{"compound": "Sr₂(HF₂)(PF₆)F₂", "space_group": "P-1", "method": "r2SCAN", "hole mass (at 17° from the normal to the ac plane) [m_e]": 5.0, "hole mass (at 17° from a) [m_e]": 14}
{"compound": "ErAgW₂O₈", "space_group": "C2/m", "method": "r2SCAN", "hole mass (at 14° from the normal to the bc plane) [m_e]": 1.2, "hole mass (at 14° from c) [m_e]": 6.2}
{"compound": "CsCuAl₂Br₈", "space_group": "P-3", "method": "r2SCAN+rVV10", "hole mass (in the ab plane) [m_e]": 16, "hole mass (along c) [m_e]": 27}
{"compound": "NaAg(CN)2", "space_group": "C2/c", "method": "r2SCAN", "hole mass (along b) [m_e]": 1.3, "hole mass (along a) [m_e]": 1.5}
{"compound": "Ba3Sn2S7", "space_group": "P21/c", "method": "r2SCAN+rVV10", "hole mass (along b) [m_e]": 1.6, "hole mass (at 18° from a) [m_e]": 3.5, "hole mass (at 18° from the normal to the ab plane) [m_e]": 6.4}
{"compound": "Cs₂HfF₆", "space_group": "P-3m1", "method": "r2SCAN", "hole mass (in the ab plane) [m_e]": 23, "hole mass (along c) [m_e]": 22}
{"compound": "CsHSeO₃", "space_group": "P-1", "method": "r2SCAN", "hole mass (at 17° from the normal to the ab plane) [m_e]": 2.5, "hole mass (at 16° from b) [m_e]": 4.5, "hole mass (at 14° from a) [m_e]": 24}
{"compound": "C₂H₅N₄O₃PZn", "space_group": "P2₁/c", "method": "r2SCAN+rVV10", "hole mass (at 8° from a) [m_e]": 13, "hole mass (along b) [m_e]": 31, "hole mass (at 8° from the normal to the ab plane) [m_e]": 36}
{"compound": "SrSeO₄", "space_group": "Cmcm", "method": "r2SCAN", "hole mass (along a) [m_e]": 2.6, "hole mass (along b) [m_e]": 4.8, "hole mass (along c) [m_e]": 12}
{"compound": "BiAlTeO₆", "space_group": "P312", "method": "r2SCAN", "hole mass (in the ab plane) [m_e]": 0.86, "hole mass (along c) [m_e]": 0.47}
{"compound": "NaAgMgBr₄", "space_group": "Imma", "method": "r2SCAN+rVV10", "hole mass (along a) [m_e]": 0.72, "hole mass (along c) [m_e]": 1.9, "hole mass (along b) [m_e]": 6.4}
{"compound": "C14H10N2O6V", "space_group": "P-1", "method": "r2SCAN+rVV10", "hole mass (at 8° from [01−1]) [m_e]": 27, "hole mass (at 8° from the normal to the bc plane) [m_e]": 45}
{"compound": "Rb₃Ag₂UCl₉", "space_group": "C2/m", "method": "r2SCAN+U", "hole mass (at 4° from the normal to the bc plane) [m_e]": 0.86, "hole mass (along b) [m_e]": 3.1, "hole mass (at 4° from c) [m_e]": 4.7}
{"compound": "BaAs", "space_group": "C2/m", "method": "r2SCAN+rVV10", "hole mass (along b) [m_e]": 0.14, "hole mass (at 20° from c) [m_e]": 0.38, "hole mass (at 20° from the normal to the bc plane) [m_e]": 1.0}
{"compound": "C₁₆H₁₅F₃N₂S", "space_group": "P-1", "method": "r2SCAN+rVV10", "hole mass (at 19° from [110]) [m_e]": 3.1, "hole mass (at 15° from [1−10]) [m_e]": 14}
{"compound": "NaErWMoO8", "space_group": "I-4", "method": "r2SCAN", "hole mass (in the ab plane) [m_e]": 2.5, "hole mass (along c) [m_e]": 13}
{"compound": "AgAsSe₃F₆", "space_group": "C2/m", "method": "r2SCAN+rVV10", "hole mass (normal to the ab plane) [m_e]": 1.7, "hole mass (along b) [m_e]": 9.5, "hole mass (along a) [m_e]": 21}
{"compound": "RbMnF4", "space_group": "P21/c", "method": "r2SCAN+U", "hole mass (along b) [m_e]": 2.8, "hole mass (along c) [m_e]": 3.1}
{"compound": "RbNiVO₄", "space_group": "R-3", "method": "r2SCAN+U", "hole mass (in the ab plane) [m_e]": 2.2}
{"compound": "ZnGaAlTeSe₃", "space_group": "P1", "method": "r2SCAN+rVV10", "hole mass (at 6° from [11−1]) [m_e]": 0.23, "hole mass (at 10° from [111]) [m_e]": 1.7, "hole mass (at 9° from [1−10]) [m_e]": 3.5}
{"compound": "Li₃SrMnN₃", "space_group": "R-3", "method": "r2SCAN", "hole mass (in the ab plane) [m_e]": 5.1, "hole mass (along c) [m_e]": 13}
{"compound": "Zn₂MnSbO₆", "space_group": "P1", "method": "r2SCAN+U", "hole mass (at 16° from the normal to the ac plane) [m_e]": 3.3, "hole mass (at 12° from [101]) [m_e]": 12, "hole mass (at 14° from [11−1]) [m_e]": 22}
{"compound": "K₃Li₂PdF₉", "space_group": "P-3m1", "method": "r2SCAN", "hole mass (in the ab plane) [m_e]": 3.4}
{"compound": "Zn₂Ge₃O₈", "space_group": "C2/m", "method": "r2SCAN", "hole mass (along b) [m_e]": 0.89, "hole mass (at 3° from a) [m_e]": 2.6}
{"compound": "PbInMoF₆", "space_group": "P-31c", "method": "r2SCAN+U", "hole mass (in the ab plane) [m_e]": 6.4, "hole mass (along c) [m_e]": 3.5}
{"compound": "Ba₃Ce₂O₆", "space_group": "C2/m", "method": "r2SCAN+U", "hole mass (along b) [m_e]": 7.6, "hole mass (along c) [m_e]": 8.2, "hole mass (normal to the bc plane) [m_e]": 35}
{"compound": "CuZnP₂O₇", "space_group": "P-1", "method": "r2SCAN", "hole mass (along [1−1−1]) [m_e]": 8.8, "hole mass (at 16° from [110]) [m_e]": 48}
{"compound": "SiC", "space_group": "P6₃mc", "method": "r2SCAN", "hole mass (in the ab plane) [m_e]": 1.2, "hole mass (along c) [m_e]": 1.7, "lab value": "SiC (4H, P63mc): hole mass 0.66 m_e (in the basal plane), hole mass 1.75 m_e (along c, uppermost valence band, optically detected cyclotron resonance)"}
{"compound": "V₄OF₁₁", "space_group": "P1", "method": "r2SCAN+U", "hole mass (at 20° from [1−10]) [m_e]": 5.2, "hole mass (at 17° from [110]) [m_e]": 6.8}
{"compound": "Ra₂HgO₂Br₂", "space_group": "C2/m", "method": "r2SCAN+rVV10", "hole mass (at 10° from a) [m_e]": 3.2, "hole mass (along b) [m_e]": 5.2, "hole mass (at 10° from the normal to the ab plane) [m_e]": 18}
{"compound": "Rb2Ga2O(BO3)2", "space_group": "P21/c", "method": "r2SCAN", "hole mass (at 22° from a) [m_e]": 15, "hole mass (along b) [m_e]": 24, "hole mass (at 4° from [101]) [m_e]": 25}
{"compound": "Li₃PaBr₂Cl₆", "space_group": "C2/m", "method": "r2SCAN+rVV10", "hole mass (along a) [m_e]": 2.9, "hole mass (along b) [m_e]": 11, "hole mass (normal to the ab plane) [m_e]": 48}